First-principles data

Task: estimate the DFT (r2SCAN) result for Zr2P [Pnma] (remark: metallic, and in good metals electrons carry most of the heat).
Answer: bulk modulus divided by modulus of rigidity 2.05, speed of sound (longitudinal) 5.79 km s⁻¹, vt 3.14 km s⁻¹, average sound speed v_avg 3.51 km s⁻¹, Debye temperature TD 393 K and minimum lattice thermal conductivity κ_min 0.95 W/(m·K)

Q: What does DFT (r2SCAN) give for SrMgIrO6 [P312]?
A: The size of the spin moment per iridium atom with spin-orbit interaction included is 0.31 Bohr magnetons and the net spin magnetisation including spin-orbit coupling is 0.79 μB per formula unit.

Q: What does DFT (r2SCAN) give for Y5Ru4Rh [P4/mmm]?
A: The average volume of yttrium atoms by Bader partitioning is 14.4 Å3, the average volume of ruthenium atoms by Bader partitioning is 24.8 Å3 and the average volume of rhodium atoms by Bader partitioning is 24.8 Å3.

Task: estimate the hybrid DFT (HSE06) result for hydrogen in an interstitial position in tetragonal scheelite BiVO4.
Answer: E(0/+1) - E_VBM 2.09 eV and donor ionization energy (0/+1) 1.20 eV

Q: What does r2SCAN+rVV10 give for BaMgGeS4 [Fdd2]?
A: The average volume of barium atoms by Bader partitioning is 26.7 Å3, the average volume of magnesium atoms by Bader partitioning is 6.5 Å3, the average volume of germanium atoms by Bader partitioning is 12.7 Å3 and the average volume of sulfur atoms by Bader partitioning is 33.3 Å3.

Q: What does hybrid DFT (HSE06) give for a (11-20) slab of Mn2ZnO6 [P-31m] (9.6 Å film) (remark: doubtful)?
A: The calculated band gap Eg is 0.35 eV.

Task: estimate the DFT (r2SCAN) result for BaAg6O4 [Pnna] (at 300 K).
Answer: cubic force at classical thermal amplitudes (% of harmonic) 26, four-phonon scattering as a percentage of all scattering of heat-carrying phonons 23 and coherences' conductivity κC as a percentage of total lattice thermal conductivity 57

Task: estimate the hybrid DFT (HSE06) result for Co5Si6 [Immm].
Answer: density of states N(E) averaged over approximately EF ± 0.4 eV 0.133 states/eV per atom, spin polarization P close to the Fermi level 30.79 % and highest spin magnetic moment among all atomic sites 1.262 Bohr magnetons